1. CeCu₂LiP₂ in P-3m1: r²SCAN permittivity at 633 nm (ε1) 11, permittivity at 633 nm (ε2) 18
2. Fe₁₂GaSi₃ in R-3m: r²SCAN magnetisation 1.75 T, spin polarisation at Fermi level -45 %
3. P42/mnm GeO2(110) on Imma BaPbO3(100): r2SCAN+rVV10 work of separation 2.21 J/m², shortest distance across 1.83 Å, interface dipole 1.69 eV
4. FeMnNiPt in Imm2: MACE-MPA-0 (machine-learned potential) bulk modulus 177 GPa
5. CoPTe in Pca2₁: r²SCAN elastic constant (C44) 84.6 GPa, elastic constant (C55) 93.2 GPa, elastic constant (C66) 84.6 GPa
6. BiF₅Ge in P1: r²SCAN energy above hull 47 meV/atom, cohesive energy 3.91 eV/atom, density 5.54 g/cm³, formation energy with spin-orbit coupling -2.311 eV/atom
7. Ba2AlNbO6 in Fm-3m, interstitial H: r2SCAN with HSE06 band edges (remark: further charges may be stable) transition level above valence band (+1/0) 3.67 eV
8. AlSi₂Zr₂ in Immm: r²SCAN states at the Fermi level 0.41 per eV per atom